Computed values

Crystal & Space group & Case & lab value & Method & Remark & Result \\
\hline
Si$_{0.3}$Sn$_{0.27}$Ga$_{0.23}$In$_{0.2}$O$_{1.785}$ glass & - & - & - & r2SCAN+rVV10 & a learned potential made the glass & vibrational entropy S$_{vib}$ at room temperature 2.21 k_B per atom; zero-point energy (ZPE) 79.0 meV atom⁻¹ \\
praseodymium osmium boride PrOs$_2$B$_2$ & Fddd & - & - & r2SCAN & - & vib. entropy (50 K) 15.0 J/(mol K); vib. entropy (100 K) 45.5 J/(mol K); vib. entropy (200 K) 95.5 J/(mol K); vib. entropy (298 K) 133.0 J/(mol K); vib. entropy (600 K) 210.0 J/(mol K); vib. entropy (1000 K) 271.5 J/(mol K) \\
Hf$_2$RhCu$_3$ intermetallic & P4mm & - & - & r2SCAN & - & E$_{hull}$ 62 meV atom⁻¹; cohesive energy 5.34 eV/atom; density of states at the Fermi level 0.41 per eV per atom; Sommerfeld constant without mass enhancement 5.76 mJ/(mol K²); crystal density 11.84 g/cm³; ΔE$_f$ with SOC -0.372 eV/atom \\
Hf$_5$Co$_4$Ru intermetallic & P4/mmm & - & - & r2SCAN & - & E$_{hull}$ 8 meV atom⁻¹; cohesive energy 6.20 eV/atom; density of states at the Fermi level 0.38 per eV per atom; Sommerfeld constant without mass enhancement 8.9 mJ/(mol K²); crystal density 12.66 g/cm³; ΔE$_f$ with SOC -0.506 eV/atom \\
Hf2VSe6 & C2/m & - & - & r2SCAN+rVV10 & - & E$_{hull}$ 57 meV atom⁻¹; cohesive energy 5.10 eV/atom; density of states at the Fermi level 0.36 per eV per atom; Sommerfeld constant without mass enhancement 7.74 mJ/(mol K²); crystal density 6.69 g/cm³; ΔE$_f$ with SOC -1.262 eV/atom \\
LaNi$_5$Zn$_7$ intermetallic & Imm2 & - & - & r2SCAN & - & E$_{hull}$ 43 meV atom⁻¹; cohesive energy 3.15 eV/atom; density of states at the Fermi level 0.40 per eV per atom; Sommerfeld constant without mass enhancement 12.2 mJ/(mol K²); crystal density 8.19 g/cm³ \\
AlB2-type VB2 & P6/mmm & - & Sommerfeld coefficient = 4.74 mJ/(mol K²) & PBEsol+DMFT & - & γ$_{el}$ 3.501 mJ/(mol K²) \\
ZrTiTe4 & P2/m & -2% uniaxial strain along [001] & - & PBEsol+DMFT & - & γ$_{el}$ 5.562 mJ/(mol K²) \\
strontium nitride Sr$_2$N & R$\bar{3}$m & - & - & r2SCAN+rVV10 & - & vib. entropy (50 K) 11.7 J/(mol K); vib. entropy (100 K) 34.8 J/(mol K); vib. entropy (200 K) 72.9 J/(mol K); vib. entropy (298 K) 99.3 J/(mol K); vib. entropy (600 K) 149.4 J/(mol K); vib. entropy (1000 K) 187.2 J/(mol K) \\
Ba$_2$Au$_3$ZnBi$_4$ intermetallic & P$\bar{4}$m2 & - & - & r2SCAN+rVV10 & - & E$_{hull}$ 64 meV atom⁻¹; cohesive energy 3.31 eV/atom; density of states at the Fermi level 0.21 per eV per atom; Sommerfeld constant without mass enhancement 5.0 mJ/(mol K²); crystal density 10.31 g/cm³; ΔE$_f$ with SOC -0.505 eV/atom \\
ZrNb intermetallic & Imma & - & Nb0.5Zr0.5 (alloy, bcc, Im-3m): Sommerfeld coefficient = 8.3 mJ/(mol K²) & PBEsol+DMFT & - & γ$_{el}$ 9.260 mJ/(mol K²) \\
L12 CoPt$_3$ & - & ε_[110] = +0.75%, uniaxial & - & PBEsol+DMFT & - & γ$_{el}$ 88.80 mJ/(mol K²) \\
Sr$_2$Zn$_3$InAl$_4$ intermetallic & P$\bar{4}$m2 & - & - & r2SCAN & - & E$_{hull}$ 42 meV atom⁻¹; cohesive energy 2.78 eV/atom; density of states at the Fermi level 0.32 per eV per atom; Sommerfeld constant without mass enhancement 7.5 mJ/(mol K²); crystal density 4.58 g/cm³ \\
GdIn intermetallic & P4/mmm & - & - & r2SCAN & - & E$_{hull}$ 0.0 meV atom⁻¹; cohesive energy 3.82 eV/atom; density of states at the Fermi level 0.60 per eV per atom; Sommerfeld constant without mass enhancement 2.84 mJ/(mol K²); crystal density 8.40 g/cm³ \\
Y$_4$PdCu$_2$Zn intermetallic & R$\bar{3}$m & - & - & r2SCAN & - & E$_{hull}$ 19 meV atom⁻¹; cohesive energy 4.16 eV/atom; density of states at the Fermi level 0.54 per eV per atom; Sommerfeld constant without mass enhancement 10.16 mJ/(mol K²); crystal density 6.34 g/cm³ \\
BaZnIn$_2$Al intermetallic & I$\bar{4}$m2 & - & - & r2SCAN & - & E$_{hull}$ 44 meV atom⁻¹; cohesive energy 2.76 eV/atom; density of states at the Fermi level 0.36 per eV per atom; Sommerfeld constant without mass enhancement 4.25 mJ/(mol K²); crystal density 5.82 g/cm³ \\